Computed values

formula, symmetry, theory, remark, result
ErScZr2Ru4, P4/mmm, r2SCAN, 4f moments left out, total magnetic moment 0.00 μB/formula unit
YMnCo4, I-4m2, r2SCAN, -, magnetic moment 9.96 μB/formula unit
CoCu5, P4/mmm, HSE06, another spin order may be lower, magnetic moment per formula unit 2.10 μB
FeMn, Pm-3m, LDA, doubtful: the result may owe much to the strain of another method's geometry; other calculations of this phase find no net moment, magnetic moment per formula unit 3.15 μB
TiRu2OsAl2, P-3m1, SCAN, -, magnetic moment 0.00 μB/formula unit
FeIr6Au, P4/mmm, PBE, another spin order may be lower, magnetic moment 3.02 μB per formula unit
CsRbSn2I6, Pmc2_1, r2SCAN, -, magnetic moment 0.00 μB per formula unit
TaMnS4, P2/m, LDA, -, total magnetic moment 2.71 μB per formula unit
ScNbN2, P6_3/mmc, LDA, -, magnetic moment per formula unit 0.00 μB
BaZrSe3, Pnma, r2SCAN+rVV10, -, total magnetic moment 0.00 μB/formula unit
SrThCu2Ge2N2, P4mm, PBEsol, -, total magnetic moment 0.00 μB per formula unit
B2P3, Cm, r2SCAN+rVV10, -, magnetic moment 0.00 μB/formula unit